Simulation summary

Pt4SO3 (space group I-42m) | AM05 (remark: doubtful: it includes the strain energy of another functional's geometry) | energy of mixing from PtS and PtO in the P42/mmc structure: 8.135 meV/atom